{"formula": "LuP3O9", "sg": "Cc", "xc": "r2SCAN meta-GGA", "convex hull distance ΔE_hull [meV atom⁻¹]": 7, "atomization energy per atom [eV per atom]": 5.79, "density ρ [g/cc]": 3.68}
{"formula": "FeC4O4·2H2O", "sg": "R-3", "xc": "r2SCAN+U+rVV10", "Curie–Weiss temperature [K]": -4.0}
{"formula": "TaNb6W", "sg": "Amm2", "xc": "r2SCAN meta-GGA", "ΔHf [eV per atom]": 0.00}
{"formula": "CuAu4Zn5", "sg": "P4/mmm", "xc": "r2SCAN meta-GGA", "average Bader charge of Cu [e]": -0.08, "average Bader charge of Au [e]": -0.64, "average Bader charge of Zn [e]": 0.53}
{"formula": "LaNiPtSn2", "sg": "P4/nmm", "xc": "r2SCAN meta-GGA", "Fermi-level density of states g(EF) in the presence of SOC [per eV per atom]": 0.57}
{"formula": "Ba2Mg3In4Ga", "sg": "P-4m2", "xc": "r2SCAN meta-GGA", "Vzz(Ba) [×10²¹ V/m²]": -3.75, "ηQ(Ba)": 0.77, "Ba NQCC (absolute value) [MHz]": 21.4, "highest NQR transition frequency for Ba [MHz]": 11.7, "Vzz(Ga) [×10²¹ V/m²]": -1.97, "ηQ(Ga)": 0.00}
{"formula": "K2Na9LiAl2As6", "sg": "P1", "xc": "r2SCAN meta-GGA", "rigidity modulus [GPa]": 16, "Young modulus [GPa]": 39}
{"formula": "LaPdAgGa2", "sg": "I-4m2", "xc": "r2SCAN+SOC", "ΔHf [eV per atom]": -0.63}